Crystal & Symmetry & Theory & Result \\
\hline
tetragonal Ag$_{2}$YLaAs$_{4}$ & P4mm & r²SCAN & number of 4s electrons per arsenic atom in filled states 1.6; occupied As 4s band centre relative to E$_{F}$ -10.53 eV; number of 4p electrons per arsenic atom in filled states 3.7; occupied As 4p band centre relative to E$_{F}$ -2.55 eV \\
orthorhombic Sn$_{2}$NiY$_{3}$ & Pnma & r²SCAN & number of 5p electrons per tin atom in filled states 3.3; occupied Sn 5p band centre relative to E$_{F}$ -2.23 eV \\